Simulation summary

Q: What does r2SCAN meta-GGA give for the (112) surface of HfCuAu in P4/nmm?
A: The work function φ is 3.87 eV.